Simulation summary

* Al$_{2}$Ca$_{3}$S$_{5}$Se in R3, No. 146: LDA calculated band gap 2.04 eV
* In2TiO5 in Pnma, interstitial Ti: r2SCAN with HSE06 band edges (remark: further charges may be stable) zero phonon line (hole capture at charge +3) 2.93 eV, relaxation energy (hole capture at charge +3) 0.95 eV, mean phonon energy (hole capture at charge +3) 68 meV, lower bound on the Huang Rhys factor (hole capture at charge +3) 14.0, classical barrier to nonradiative capture (hole capture at charge +3) 1.03 eV, emission peak if radiative (hole capture at charge +3) 1.98 eV
* Cu2NiSnO4 in P2/m: HSE06 calculated least direct gap 2.09 eV, calculated band gap with spin-orbit coupling 2.01 eV
* CuPtNi$_{2}$ in Cmmm, No. 65: r2SCAN sizes of spin moments (with spin-orbit coupling, Ni) 0.65 μB, sizes of spin moments (with spin-orbit coupling, Pt) 0.23 μB, net spin moment (with spin-orbit coupling) 1.42 μB per formula unit
* Ga$_{4}$YLa$_{3}$ in P4/mmm, No. 123: r2SCAN resistivity times mean free path along worst axis 43.0 ×10⁻¹⁶ Ω m²
* CaCu3Sn4O12 in Im-3: r2SCAN rms displacement along one axis at 298 K (Ca) 0.106 Å, rms displacement along one axis at 298 K (Cu) 0.068 Å, rms displacement along one axis at 298 K (Sn) 0.054 Å, rms displacement along one axis at 298 K (O) 0.081 Å
* Al$_{2}$Cu$_{2}$PdFeHf$_{2}$ in P-4m2, No. 115: r2SCAN + SOC magnetic anisotropy constant -0.095 MJ/m³, magnetic anisotropy energy -0.071 meV per magnetic atom
* BaFe$_{2}$P$_{4}$O$_{14}$ in C2/c, No. 15: r2SCAN+U elastic constant (C44) 28.1 GPa, elastic constant (C55) 62.3 GPa, elastic constant (C66) 56.3 GPa, elastic constant (C15) 3.6 GPa, elastic constant (C25) 12.5 GPa, elastic constant (C35) 7.2 GPa